First-principles data

At the r2SCAN level, LaN4Nb2Ni (Cmcm) shows a states at the Fermi level of 0.11 per eV per atom.

According to r²SCAN+rVV10, BeCN2 (Cm) has an electron mass (along b) of 0.60 m_e, an electron mass (at 8° from c) of 1.3 m_e and an electron mass (at 8° from the normal to the bc plane) of 4.9 m_e.